Calculated properties

1. Mg$_5$CdY$_8$Ag$_2$ (I4/mmm): GGA-PBEsol average DOS within approximately ±0.4 eV of the Fermi level 0.981 states/eV per atom, alloy formation enthalpy from the P4/mmm parent compounds Mg$_3$Y$_4$Ag and Cd$_3$Y$_4$Ag 1.674 meV/atom
2. yttrium trialuminide (R-3m): HSE average DOS within approximately ±0.4 eV of the Fermi level 0.267 states/eV per atom
3. ordered Ta$_{0.25}$Nb$_{0.75}$Fe$_2$ (R3m), magnetic ordering: ferromagnetic: rVV10 average DOS within approximately ±0.4 eV of the Fermi level 1.312 states/eV per atom, near-E$_F$ spin polarization -5.97 %, highest spin moment of any atom 1.393 Bohr magnetons
4. Ti$_4$Cu$_2$AlPt$_3$ (Amm2): r²SCAN average DOS within approximately ±0.4 eV of the Fermi level 0.893 states/eV per atom
5. W$_5$Ge$_3$ (I4/mcm): GGA-PBEsol average DOS within approximately ±0.4 eV of the Fermi level 0.619 states/eV per atom
6. Nb$_4$Si$_3$GeSe$_4$ (I-42m): r2SCAN+D3(BJ) average DOS within approximately ±0.4 eV of the Fermi level 0.410 states/eV per atom, maximum phonon frequency at Γ (simulation cell) 485.9 1/cm
7. ThRuSi$_3$ (I4mm), Ge replacing Si (Ge$_\text{Si}$) (4-fold site), 1-in-15 replacement: r²SCAN average DOS within approximately ±0.4 eV of the Fermi level 0.344 states/eV per atom
8. ordered WSi$_{0.25}$Ge$_{1.75}$ (Imm2): r2SCAN+SOC average DOS within approximately ±0.4 eV of the Fermi level 0.211 states/eV per atom, alloy formation enthalpy from the I4/mmm parent compounds WSi$_2$ and WGe$_2$ 10.73 meV/atom
9. Nb$_2$NiRu (Pmma), periodic 4/4 multilayer: SG4 average DOS within approximately ±0.4 eV of the Fermi level 1.034 states/eV per atom
10. AgAuTl2Te8 (P-1): LDA average DOS within approximately ±0.4 eV of the Fermi level 0.526 states/eV per atom
11. RhPO$_5$ (C2/c), neutral native P interstitial (P$_\text{i}$), calculated in a cell of 28 atoms: HSE average DOS within approximately ±0.4 eV of the Fermi level 0.002 states/eV per atom, total spin moment m$_s$ of the cell 1 Bohr magnetons, highest spin moment of any atom 0.656 Bohr magnetons
12. FeCo3Al2 (P4/mmm), Cu substituting for Co (8-fold site), 1 in 12: HSE (remark: doubtful: the cells may be in different spin or electronic states, so their differences needn't come from the stated change) average DOS within approximately ±0.4 eV of the Fermi level 0.232 states/eV per atom, near-E$_F$ spin polarization 13.53 %, total spin moment m$_s$ of the cell 24.93 Bohr magnetons